magnesium tin nitride (MgSnN₂) (Pna2₁, No. 33)
functional: r²SCAN
mean electron mass: 0.19 electron masses